First-principles data

Formula  Symmetry  Theory  Remark  Result
Hf3GaC  Pm-3m, No. 221  TPSS  -  unit cell volume (5 atoms) 86.64 Å³
Pu2C3-type cerium sesquicarbide  -  DFT-PBE  -  volume of the conventional unit cell (Z = 8) 595.2 Å³
Ru2AgCu5  P3m1, No. 156  DFT (LDA)  -  volume of the conventional unit cell 98.87 Å³; number of formula units Z 1
YAlSc8Ga2N12  C2/m  DFT (r2SCAN)  -  cell volume (Z = 2) 534.0 Å³; volume per atom 11.12 Å³
SeTe  C2/m, No. 12  DFT (LDA)  doubtful: it relaxed to a cell whose proportions differ from the given one's by over 8%  unit cell volume 230.3 Å³; number of atoms in the cell 8
Na2CdRhF8  Cmmm, No. 65  DFT (r2SCAN)  -  volume of the conventional unit cell (Z = 2) 340.3 Å³
AgAl  R-3m  PET-OMAD-S (machine-learned potential)  -  volume of the unit cell (hexagonal axes, Z = 6) 195.4 Å³; volume per atom 16.29 Å³
Ra2RhH6  Fm-3m, No. 225  DFT (r2SCAN)  -  unit cell volume (36 atoms) 564.5 Å³; volume per atom 15.68 Å³
Cd5HgSeTe5  P1, No. 1  SevenNet-0 (machine-learned potential)  -  cell volume 424.8 Å³; number of formula units Z 1; volume per atom 35.40 Å³
Li4CuBr5  R3m, No. 160  hybrid DFT (HSE06)  -  cell volume V (hexagonal axes) 741.3 Å³; number of atoms in the cell 30
AgInSn  Ima2, No. 46  hybrid DFT (HSE06)  -  volume of the conventional unit cell 277.1 Å³; number of atoms in the cell 12
RuIn3  P42/mnm, No. 136  r2SCANh  -  unit cell volume (Z = 4) 356.5 Å³
TiCoCuAl  P4mm, No. 99  RPBE  -  unit cell volume 53.99 Å³; number of formula units Z 1; volume per atom 13.50 Å³
ZrNbAl  I4/mmm, No. 139  PET-MAD-S 1.6 (machine-learned potential)  -  unit-cell volume (12 atoms) 237.9 Å³
TaVSi2As2  P4mm, No. 99  HISS  -  cell volume (Z = 1) 88.65 Å³
ordered Ga0.5Al0.5P  P3m1, No. 156  rev-vdW-DF2  -  cell volume V (4 atoms) 82.46 Å³; volume per atom 20.61 Å³
L12 Cu3Ag  Pm-3m  optB86b-vdW  -  volume of the conventional unit cell (Z = 1) 52.40 Å³; volume per atom 13.10 Å³
K2Sb2Fe2O7  P-3m1  PBE+U  -  unit-cell volume 256.6 Å³; number of atoms in the cell 13
Mg3NSb  Pm-3m  DFT-PBEsol  -  unit-cell volume (5 atoms) 81.71 Å³
Co7Pd2  P-31m, No. 162  PET-OMat-S (machine-learned potential)  -  unit cell volume (Z = 1) 107.9 Å³
C16H10HgN4S4  C2, No. 5  r2SCAN+D4  -  unit cell volume (70 atoms) 867.4 Å³
Zn4Ga2N  I41/amd, No. 141  DFT (r2SCAN)  -  volume of the conventional unit cell 407.6 Å³; number of atoms in the cell 28
ordered In0.5Ga0.5S0.5Te0.25Se0.25  Pm, No. 6  DFT-PBEsol  -  volume of the conventional unit cell 194.3 Å³; number of atoms in the cell 8
ordered Hg0.25Mg0.5Zn0.25Te  Pmm2, No. 25  WC  -  cell volume V 264.4 Å³; number of atoms in the cell 8
tungsten(VI) oxide  Cmcm, No. 63  MACE-MPA-0 (machine-learned potential)  -  cell volume V 231.6 Å³; number of formula units Z 4
wurtzite indium(III) nitride  -  PBEsol+D3  -  unit-cell volume 60.85 Å³; number of atoms in the cell 4; volume per atom 15.21 Å³
Cs2CoSeSF  Cm  PET-OMat-S+D3(BJ) (machine-learned potential)  -  unit-cell volume 275.6 Å³; number of formula units Z 2
alpha-SnS  Pnma  r2SCAN+rVV10  -  conventional cell volume 196.5 Å³; number of atoms in the cell 8
magnesium tin nitride  Pbam, No. 55  hybrid DFT (HSE06)  -  volume of the conventional unit cell 225.9 Å³; number of atoms in the cell 16; volume per atom 14.12 Å³
K2NaLaF6  P4/mcc, No. 124  DFT (r2SCAN)  -  unit cell volume (Z = 2) 354.3 Å³
PbBe7S5Se3  P3m1, No. 156  PET-OMat-S+D3(BJ) (machine-learned potential)  -  cell volume (Z = 1) 267.4 Å³
Cs2Sb2SSe3  P1, No. 1  DFT-PBEsol  -  unit-cell volume 309.6 Å³; number of formula units Z 1; volume per atom 38.70 Å³